Zr6RhP2 (P-62m, No. 189); r2SCAN; energy above hull 71 meV/atom; cohesive energy 6.09 eV/atom; states at Fermi level 0.93 per eV per atom; unenhanced Sommerfeld coefficient 19.71 mJ/(mol K²); density 6.86 g/cm³